thallium strontium oxide Tl2SrO2 [R-3m, No. 166] by HSE06 hybrid DFT -> conventional cell volume (hexagonal axes, 15 atoms) 324.6 Å³
alpha′-Ga2S3 [Cc, No. 9] by MACE-MPA-0 (machine-learned potential) -> conventional cell volume 460.0 Å³, number of formula units Z 4